Computed values

With DFT-r2SCAN, we obtain for the (100) surface of NdBO3 (Pnma) (ending in BO3 over Nd, from the bulk band edges) (remark: 4f levels left out) a surface electron affinity of 1.1 eV.

Calculations on the (100) surface of monoclinic Mo1 O6 Ta2 (C2/m) (Mo-terminated, with O beneath, from the bulk band edges) with DFT-r2SCAN yield a surface electron affinity of 3.6 eV.

With DFT-r2SCAN, we obtain for the (110) surface of orthorhombic Cu1 Sc1 Se1 Sr1 Te2 (Cmcm) (11.9 Å film) a surface electron affinity of 3.8 eV.

Calculations on the (110) surface of orthorhombic HC₂N₃ (Cmc2₁) (7.7 Å film) with optB86b-vdW yield a surface electron affinity of 3.6 eV.

With DFT-HSE06, we obtain for the (112) surface of tetragonal Ca3 O4 Zn1 (P4/mmm) (CaO-terminated, with CaZnO₂ beneath, from the bulk band edges) a surface electron affinity of 0.7 eV.

Calculations on the (112̄0) surface of trigonal Ba1 F6 V2 (P3̄1m) (11.0 Å film) with HISS (remark: not the ground state) yield a surface electron affinity of 1.6 eV.

With DFT-HSE06, we obtain for the (0001) surface of hexagonal Cl9 Rb3 W2 (P6₃/mmc) (Rb-terminated, with 3 Cl beneath, from the bulk band edges) a surface electron affinity of 2.2 eV.

Calculations on the (110) surface of orthorhombic As3 Ga2 In1 (C222₁) (16.5 Å film) with BEEF-vdW yield a surface electron affinity of 3.9 eV.

Calculations on the (011) surface of MnFe(BO3)2 (P-1) (ending in 2 O over MnFeB2O2, from the bulk band edges) with r2SCAN+U yield a surface electron affinity of 6.3 eV.

With DFT-r2SCAN, we obtain for the (110) surface of orthorhombic In1 Mg2 N4 P1 (Pmn2₁) (In-terminated, with N beneath, from the bulk band edges) a surface electron affinity of 2.0 eV.

With DFT-HSE06, we obtain for the (112̄0) surface of rhombohedral As2 Ba1 Hf1 (R3̄m) (8.0 Å film) a surface electron affinity of 2.9 eV.

With DFT-HSE06, we obtain for the (20-1) surface of C6H8ClCuN2 (C2/c) (ending in half a plane of H over NH, C, C, C, H, CuC, 2 H, HCl, CH, C, N, N, C, CH, HCl, 2 H, CuC, H, C, C, C, NH, 4 H and NH, from the bulk band edges) a surface electron affinity of 3.3 eV.